First-principles data

When InScCsCl₆ (No. 149) is calculated with r²SCAN+rVV10, the electron density of states mass is 8.7 m_e, the effective density of conduction states at 300 K is 6.4e+20 per cm³, the distance to the next conduction band of its spin is 1.12 eV, the hole mass is 12 m_e, the hole density of states mass is 10 m_e and the effective density of valence states at 300 K is 8.2e+20 per cm³.
We ran r²SCAN on CuBi₃SrS₆ (No. 26) and found that its electron density of states mass is 0.88 m_e, its effective density of conduction states at 300 K is 2.1e+19 per cm³, its distance to the next conduction band is 0.16 eV, its hole mass is 2.2 m_e, its hole density of states mass is 3.8 m_e and its effective density of valence states at 300 K is 1.8e+20 per cm³.
We ran r²SCAN on sodium antimonite (No. 15) and found that its electron density of states mass is 0.45 m_e, its effective density of conduction states at 300 K is 7.6e+18 per cm³, its distance to the next conduction band is 1.59 eV, its hole mass is 1.3 m_e, its hole density of states mass is 2.3 m_e and its effective density of valence states at 300 K is 8.5e+19 per cm³.
We ran r²SCAN+rVV10 on silver bismuth telluride (No. 62) and found that its electron density of states mass is 0.19 m_e, its effective density of conduction states at 300 K is 2.1e+18 per cm³, its distance to the next conduction band is 0.11 eV, its hole mass is 0.85 m_e, its hole density of states mass is 2.2 m_e and its effective density of valence states at 300 K is 8e+19 per cm³.
When BiBa₆Sb₂P (No. 14) is calculated with r²SCAN+rVV10, the electron density of states mass is 0.27 m_e, the effective density of conduction states at 300 K is 3.5e+18 per cm³, the distance to the next conduction band is 0.48 eV, the hole mass is 3.1 m_e, the hole density of states mass is 6.1 m_e and the effective density of valence states at 300 K is 3.7e+20 per cm³.
When Bi₂PdRb₂ (No. 63) is calculated with r²SCAN+rVV10, the electron density of states mass is 0.79 m_e, the effective density of conduction states at 300 K is 1.8e+19 per cm³, the distance to the next conduction band is 0.23 eV, the hole mass is 1.3 m_e, the hole density of states mass is 3.0 m_e and the effective density of valence states at 300 K is 1.3e+20 per cm³.
When La₂NaKBr₈ (No. 10) is calculated with r²SCAN+rVV10, the electron density of states mass is 22 m_e, the effective density of conduction states at 300 K is 2.7e+21 per cm³, the distance to the next conduction band is 0.05 eV, the hole mass is 13 m_e, the hole density of states mass is 16 m_e and the effective density of valence states at 300 K is 1.6e+21 per cm³.
We ran r²SCAN+U on BiCrWO6 (P42nm) and found that its electron density of states mass is 9.8 m_e, its effective density of conduction states at 300 K is 7.7e+20 per cm³, its distance to the next conduction band of its spin is 0.00 eV, its hole mass is 2.4 m_e, its hole density of states mass is 9.3 m_e and its effective density of valence states at 300 K is 7.1e+20 per cm³.
When Ba₄AsPBr₂ (No. 10) is calculated with r²SCAN+rVV10, the electron density of states mass is 1.1 m_e, the effective density of conduction states at 300 K is 2.9e+19 per cm³, the distance to the next conduction band is 0.00 eV, the hole mass is 3.2 m_e, the hole density of states mass is 5.2 m_e and the effective density of valence states at 300 K is 2.9e+20 per cm³.
We ran r²SCAN on zinc molybdate (No. 12) and found that its electron density of states mass is 4.1 m_e, its effective density of conduction states at 300 K is 2.1e+20 per cm³, its distance to the next conduction band is 0.20 eV, its hole mass is 6.4 m_e, its hole density of states mass is 9.6 m_e and its effective density of valence states at 300 K is 7.5e+20 per cm³.
When Sm₃Si₂O₈Cl (No. 62) is calculated with r²SCAN, the electron density of states mass is 1.3 m_e, the effective density of conduction states at 300 K is 3.6e+19 per cm³, the distance to the next conduction band is 0.00 eV, the hole mass is 3.0 m_e, the hole density of states mass is 5.8 m_e and the effective density of valence states at 300 K is 3.5e+20 per cm³.
When BeCsF₃ (No. 62) is calculated with r²SCAN, the electron density of states mass is 0.53 m_e, the effective density of conduction states at 300 K is 9.7e+18 per cm³, the distance to the next conduction band is 0.98 eV, the hole mass is 10 m_e, the hole density of states mass is 18 m_e and the effective density of valence states at 300 K is 1.9e+21 per cm³.
We ran r²SCAN+rVV10 on vanadyl phosphate (No. 85) and found that its electron density of states mass is 5.3 m_e, its effective density of conduction states at 300 K is 3.1e+20 per cm³, its distance to the next conduction band is 0.00 eV, its hole mass is 2.2 m_e, its hole density of states mass is 2.4 m_e and its effective density of valence states at 300 K is 9.5e+19 per cm³.
When LaNb(PO4)2(SO4) (Cc) is calculated with r²SCAN, the electron density of states mass is 7.1 m_e, the effective density of conduction states at 300 K is 4.7e+20 per cm³, the distance to the next conduction band is 0.06 eV, the hole mass is 5.0 m_e, the hole density of states mass is 6.2 m_e and the effective density of valence states at 300 K is 3.9e+20 per cm³.
We ran r²SCAN+rVV10 on Na2HfI6 (R-3) and found that its electron density of states mass is 5.9 m_e, its effective density of conduction states at 300 K is 3.6e+20 per cm³, its distance to the next conduction band is 0.05 eV, its hole mass is 0.84 m_e, its hole density of states mass is 1.1 m_e and its effective density of valence states at 300 K is 2.8e+19 per cm³.
When Ba3Ge2As4 (C2/c) is calculated with r²SCAN+rVV10, the electron density of states mass is 0.70 m_e, the effective density of conduction states at 300 K is 1.5e+19 per cm³, the distance to the next conduction band is 0.44 eV, the hole mass is 1.0 m_e, the hole density of states mass is 1.6 m_e and the effective density of valence states at 300 K is 5.1e+19 per cm³.